DFT results

crystal, space group, system, functional, remark, result
MgPt2Ni, P4/mmm, magnetic ordering: ferromagnetic, PBEsol, -, DOS near E_F (about ±0.4 eV) 0.941 states/eV per atom; spin polarization around the Fermi energy -13.37 %; isotropic shear modulus μ (Hill approximation) 81.41 GPa; E_Hill 212.6 GPa; elastic constant C11 269.8 GPa; elastic constant C12 157.4 GPa
TaGaOBr3Cl, P1, -, SevenNet-l3i5 (machine-learned potential), doubtful: it includes the strain energy of another functional's geometry, ΔE_f -1.3 eV/atom
Ni3Al2ZnGa, C2/m, -, PBEsol, -, DOS near E_F (about ±0.4 eV) 0.486 states/eV per atom; excess enthalpy over a mechanical mixture of R-3m Ni3Zn3Ga and R-3m Ni3Al3Ga 2.421 meV per atom
NaYO2, P63/mmc, "uniaxial [11-20] strain of +2%, laterally clamped", PBEsol, -, lowest ω_opt(Γ) (< 0 if imaginary) 30.26 cm⁻¹; mean electronic dielectric constant ε_∞ 3.630; zero-frequency electronic refractive index (directional average) 1.905
FeTiTe, F-43m, n-type conduction, r²SCAN+SOC, "The undoped crystal's own electrons and holes change the coefficient by 10 μV/K or more up to 10¹⁸ per cm³ at 900 K, and the second set's often at heavier doping and lower temperature too. Those values hang on the gap, and on giving electrons and holes the same relaxation time. r2SCAN usually makes a gap too narrow", peak thermoelectric power factor per relaxation time at 300 K 11 ×10¹⁰ W/(m K² s); peak thermoelectric power factor per relaxation time at 600 K 41 ×10¹⁰ W/(m K² s); peak thermoelectric power factor per relaxation time at 900 K 73 ×10¹⁰ W/(m K² s)
C11H21AuCl4N2, Cmc21, -, r²SCAN+rVV10, -, N 2p orbital occupancy per atom 3.2; mean energy of the filled nitrogen 2p states measured from the valence band edge -5.96 eV; H 1s orbital occupancy per atom 0.7; mean energy of the filled hydrogen 1s states measured from the valence band edge -4.82 eV; Au 5d orbital occupancy per atom 9.0; mean energy of the filled gold 5d states measured from the valence band edge -4.06 eV
CoGeTeO6, P-31c, 600 K, r²SCAN+U, -, 50% thermal conductivity accumulation frequency at 100 nm grain size 98 cm⁻¹; 90% thermal conductivity accumulation frequency at 100 nm grain size 291 cm⁻¹
Ba2Ni2Ga, C2/c, -, r2SCAN, -, electronic density of states at the Fermi level N(E_F) 0.48 per eV per atom